## Ni3Ta2Zn [P63/mmc, #194]
r2SCAN results
field gradient Vzz (Ta): -4.79 ×10²¹ V/m²
field gradient's asymmetry (Ta): 0.00
quadrupole coupling size (Ta): 367 MHz
highest NQR line (Ta): 78.6 MHz
field gradient Vzz (Ni): 0.92 ×10²¹ V/m²
field gradient's asymmetry (Ni): 0.79

## Ga2HfO3 [C2/m, #12]
r2SCAN results
density: 5.64 g/cm³
energy above competing phases: 344 meV/atom
cohesive energy: 5.57 eV/atom

## CTaTi [P3m1, #156]
r2SCAN results
states at the Fermi level per eV per atom of its element (Ti 3d): 0.96
states at the Fermi level per eV per atom of its element (Ta 5d): 0.69
states at the Fermi level per eV per atom of its element (C 2p): 0.10

## beta-N4Si3 [P63/m, #176], O(N), Wyckoff position 2c at (1/3, 2/3, 0.25), chemical potential limit giving the lowest defect formation energy
r2SCAN with HSE06 band edges results
formation energy with Fermi level at valence band top (charge +1): -1.51 eV
formation energy with Fermi level at valence band top (charge 0): 2.61 eV
formation energy with Fermi level at valence band top (charge -1): 6.47 eV